MACE-MPA-0 (machine-learned potential) predicts that rhombohedral ZrTiNi2Ge2 in No. 160 has a volume of the unit cell (hexagonal axes) of 290.0 Å³ and a number of formula units Z of 3.